MgCo2Sn4 [R-3m] was studied in DFT-r2SCAN, where its CIELAB lightness L* equals 74, its color coordinate a* equals 0.00, its CIELAB b* equals -1 and its CIELAB chroma equals 1. Within PET-OMAD-S (machine-learned potential), ZnGa2GeN4 [Pmm2] is found to have a mean atomic volume of 11.4 Å^3/atom. Within GW (G₀W₀@r²SCAN), BaCo(SeO4)2 [R-3] is found to have a calculated bandgap of 4.01 eV. Within DFT-PBEsol, Cs3H2F [Immm] (under 1.5 GPa) is found to have a lowest zone-centre optic mode frequency (negative when imaginary) of 44.50 cm⁻¹. A random alloy of ZnSn0.75Si0.25As2 [I-42d] was studied in DFT-HSE06, where its calculated band gap with SOC equals 0.96 eV. Within DFT-r2SCAN, the (110) surface of ordered Ba0.5Ca1.5Ge [Pmc21] (t_film = 8.6 Å) is found to have a CBM depth below vacuum of 2.01 eV. The dilute limit of Fe doping in Hf4TaN4 [I4/m] was studied in DFT-r2SCAN, where its enthalpy of solution of Fe equals 1.78 eV, its Fe solution enthalpy at saturation equals 1.97 eV and its ΔV_rel(Fe) equals -2.2 Å^3. Within optB88-vdW, goslarite (ZnSO4·7H2O) is found to have an isotropic modulus of rigidity of 11.6 GPa, an isotropic Young's modulus of 30.7 GPa, an isotropic Poisson's ratio of 0.325, a c11 of 41.7 GPa, a c12 of 24.1 GPa and a c13 of 23.9 GPa. VSnPt2S8 [P3m1] was studied in rev-vdW-DF2, where its electronic density of states near the Fermi level (within about 0.4 eV) equals 0.288 states/eV per atom, its degree of spin polarisation around EF equals 65.08 % and its maximum local spin moment equals 1.220 Bohr magnetons. MgS2O6F2 [P-3] was studied in r²SCAN+rVV10, where its B/G equals 1.22, its longitudinal wave speed cL equals 4.29 km/s, its transverse elastic wave velocity vt equals 2.69 km/s, its average elastic wave velocity vm equals 2.96 km/s, its characteristic Debye temperature Θ equals 375 K and its minimum lattice thermal conductivity equals 0.97 W/(m·K). Within DFT-r2SCAN, beta-FeP4 is found to have a C44 of 93.6 GPa, a C55 of 111 GPa, a C66 of 175 GPa, a C15 of -9.3 GPa, a C25 of 19.3 GPa and a C35 of -11.4 GPa. Within DFT-r2SCAN, Sc4Rh2PdSn [R-3m] is found to have an interband part of Im ε(ω) at a photon energy of 0.5 eV of 91, an interband part of Im ε(ω) at a photon energy of 0.75 eV of 54, an interband part of Im ε(ω) at a photon energy of 1 eV of 27, an interband part of Im ε(ω) at a photon energy of 1.25 eV of 16, an interband part of Im ε(ω) at a photon energy of 1.5 eV of 11 and an interband part of Im ε(ω) at a photon energy of 2 eV of 6.6. Within r²SCAN+rVV10 with HSE06 band edges, V_Se in LaBi3Se6 [P21/m] (atomic position 2e: 0.57, 0.25, 0.4) (remark: further charges may be stable) is found to have a transition level (2+/0) above Ev of 0.61 eV, a transition level (2+/0) below Ec of 0.96 eV, a transition level (0/2-) above Ev of 1.20 eV and a transition level (0/2-) below Ec of 0.38 eV. Nb on U's site in Na4CdU3N8 [R-3m] was studied in r²SCAN with HSE06 band edges (remark: further charges may be stable), where its transition level (3+/-) above Ev equals 0.52 eV and its transition level (3+/-) below Ec equals 1.75 eV. Within r²SCAN+rVV10, C17H11LaO11 [P-1] is found to have a mean atoms-in-molecules (AIM) charge on La of 2.34 e, a mean atoms-in-molecules (AIM) charge on H of 0.24 e, a mean atoms-in-molecules (AIM) charge on C of 0.51 e and a mean atoms-in-molecules (AIM) charge on O of -1.25 e. Cs4AgI3 [Cmmm] (under 2 GPa) was studied in DFT-HSE06, where its calculated bandgap equals 2.67 eV.